With r2SCAN+rVV10, we obtain for Pd2S (Pmma) a net magnetic moment μ of 0.00 μB per atom. With DFT (r2SCAN), we obtain for URh6Si4 (P-6m2) a net magnetic moment μ of 0.19 μB per atom.